Computed values

## sodium hexafluoroaluminate (Na3AlF6) (space group R3)
a learned potential, harmonic, at constant volume, without any electrons' part, on a structure that the potential relaxed and DFT didn't results
harmonic phonon heat capacity at 298 K calculated with a machine-learned potential: 206 J/(mol K)
expt.: Na3AlF6 (cryolite, P21/c): heat capacity 222 J/(mol K) (289 to 328 K, mean over the temperature range)

## CoGeNS$_2$ (space group Pmn2$_1$)
PET-MAD, harmonic, at constant volume, on a structure that the potential relaxed and DFT didn't results
harmonic phonon heat capacity at 298 K calculated with a machine-learned potential: 99.5 J/(mol K)